First-principles data

HfZrAu in P4/mmm; r²SCAN; compression modulus 135 GPa